Calculated properties

Q: What does r2SCAN give for Zn₂MoSiN₄ (Pc)?
A: The density is 6.22 g/cm³.

Task: estimate the r2SCAN+U result for lithium cerium oxide (LiCeO₂) (P2₁/c).
Answer: elastic constant C44 39.3 GPa, elastic constant C55 57.7 GPa, elastic constant C66 65.3 GPa, elastic constant C15 27.5 GPa, elastic constant C25 -7.7 GPa and elastic constant C35 -13.7 GPa

Task: estimate the r2SCAN+U result for CaNiSi2O6 (C2/c).
Answer: B/G 1.79, longitudinal wave speed cL 7.56 km/s, vt 4.28 km/s, average speed of sound 4.76 km/s, ΘD 638 K and amorphous limit of the lattice thermal conductivity 1.8 W m-1 K-1

Q: What does r2SCAN give for ZrNb₂Mn₃ intermetallic (P4/mmm)?
A: The bandwidth of hyperbolic dispersion is 0.00 eV and the ⟨ε2^inter⟩ (800–2500 nm) is 39.